First-principles data

FePSe [Pmn2₁, No. 31]
functional: HSE06
density of states within about 0.2 eV of the Fermi level: 0.079 states/eV per atom
spin polarisation near the Fermi level: -29.87 %
largest spin moment on one atom: 1.004 μB

CdZnHg₂Se₃Te [Cm, No. 8]
functional: MS-B86bl
remark: doubtful: it includes the strain energy of another functional's geometry
energy of formation: -0.33 eV per atom

scheelite ScVO₄, p-type conduction
functional: HSE06 + spin-orbit coupling
Seebeck coefficient at 600 K (doping 1e+18 per cm³): 816 μV/K
Seebeck coefficient at 600 K (doping 1e+19 per cm³): 617 μV/K
Seebeck coefficient at 600 K (doping 1e+20 per cm³): 419 μV/K
Seebeck coefficient at 600 K (doping 1e+21 per cm³): 224 μV/K

Ca₂ZnAs₂ [Cmc2₁, No. 36]
functional: r2SCAN
remark: signs depend on the cell's orientation
electrons' part of the Pockels coefficient (r33): 1.44 pm/V
electrons' part of the Pockels coefficient (r23): 0.23 pm/V
electrons' part of the Pockels coefficient (r51): -0.17 pm/V
electrons' part of the Pockels coefficient (r13): -0.16 pm/V
electrons' part of the Pockels coefficient (r42): 0.23 pm/V

Ti2V2C3 [C2/m], (31-1) surface, ending in V over Ti2C3
functional: r2SCAN
tensile surface stress averaged over directions: 2.7 N/m

ScZrRu2 [Fm-3m], neutral Ru-on-Sc antisite, 32-atom cell, from the pure elements
functional: PBEsol
defect formation energy: 2.29 eV

C2/m TaSb2(001) on P-4m2 AlInAs2(100) [zincblende (110)]
functional: r2SCAN+rVV10 with HSE06 band edges
remark: this method failed a lab check: a barrier's change between two metals on one substrate
electron barrier: 0.79 eV
hole barrier: 0.61 eV

Cu₂ZnSnSe₄(100)/Cu₂ZnSnS₄(100) stack
functional: r2SCAN+rVV10
shortest distance across: 2.24 Å

In₂SeS [Pmn2₁, No. 31]
functional: PET-MAD-S 1.6 (machine-learned potential)
lowest optical phonon at the zone centre (negative if imaginary): 37.65 cm⁻¹
mean lattice thermal conductivity at 300 K: 5.159 W/(m K)
mean lattice thermal conductivity at 300 K with a single isotope of each element: 5.201 W/(m K)

Tl2ZrS3 [P21/m]
functional: r2SCAN+rVV10
electrons per atom (filled shells, Tl 6s): 1.8
band centre from the valence band top (filled shells, Tl 6s): -4.58 eV
electrons per atom (filled shells, Tl 6p): 1.0
electrons per atom (filled shells, Zr 4d): 2.6
electrons per atom (filled shells, S 3p): 4.6
band centre from the valence band top (filled shells, S 3p): -2.73 eV

amorphous Al2O3, Ta on Al's site, mean over sites
functional: HSE06
remark: this method missed its lab check; a learned potential made the glass; often inside a band
vertical level above valence band (charge +1 to 0): 5.62 eV
vertical level below conduction band (charge +1 to 0): -0.16 eV
vertical level above valence band (charge 0 to -1): 6.08 eV
vertical level below conduction band (charge 0 to -1): -0.62 eV

MnFe₂SnN [P4/mmm, No. 123]
functional: r2SCAN
mean Bader basin volume (Mn): 10.8 Å³
mean Bader basin volume (Fe): 11.3 Å³
mean Bader basin volume (Sn): 20.5 Å³
mean Bader basin volume (N): 9.5 Å³